First-principles data

At the PBEsol level, SnGeSi4 (space group Imm2) (remark: without LO-TO splitting) shows a highest Γ-point phonon frequency of 458 1/cm.
At the LDA level, rhombohedral C (space group No. 166) (+2.4% [0001] uniaxial strain) (remark: doubtful: the k-mesh, or the interpolation on it, may be too coarse; without LO-TO splitting) shows a highest Γ-point phonon frequency of 1613 1/cm. Experiment gives unstrained C (diamond, Fd-3m) a highest zone-centre phonon of 1332 cm⁻¹ (single crystal, Raman).
At the PET-OMat-S (machine-learned potential) level, tetragonal Co8Al3C (space group No. 89) (lattice parameters set to W8Al3C values) (remark: without LO-TO splitting) shows a highest Γ-point phonon frequency of 531 1/cm.
At the vdW-DF3-opt2 level, BaScSe2 (space group R-3m) (remark: without LO-TO splitting) shows a highest Γ-point phonon frequency of 221 1/cm.